Calculated properties

Formula	Space group	Case	Theory	Result
cubic palladium sulfide (Pd<sub>3</sub>S<sub>4</sub>)	Fd-3m	-	PBEsol+DMFT at 600 K with a fixed double counting	magnetic-ion contribution to the states at the poorer edge of the DMFT gap (0 if there is no gap or a wide band sets it) 0.00 %
hexagonal CoNi intermetallic	P-6m2	double counting: fixed, bands: pbesol, kelvin: 600	PBEsol+DMFT at 600 K with a fixed double counting	magnetic-ion contribution to the states at the poorer edge of the DMFT gap (0 if there is no gap or a wide band sets it) 0.00 %
orthorhombic cobalt palladium boride (Co<sub>7</sub>Pd<sub>2</sub>B)	Cmcm	double counting: fixed, bands: pbesol, kelvin: 600	PBEsol+DMFT at 600 K with a fixed double counting	magnetic-ion contribution to the states at the poorer edge of the DMFT gap (0 if there is no gap or a wide band sets it) 0.00 %; site-averaged persistent magnetic moment μ_Co in DMFT 1.07 Bohr magnetons